zinc-blende BeS in F-43m
functional: PBEsol, with HSE06's band energies
relative contribution of acoustic modes to the resistivity of holes, to the nearest 5%: 25 %
hole momentum relaxation time: 80 fs
full-matrix-element hole mobility along the axis where it is largest: 190 cm²/Vs
thermopower magnitude at a hole density of 10¹⁸ cm⁻³ from the same model: 490 uV/K
m*_DOS,h (HSE06 bands): 1.32 m₀
hole mobility weighted by the density-of-states effective mass to the power 3/2: 280 cm²/Vs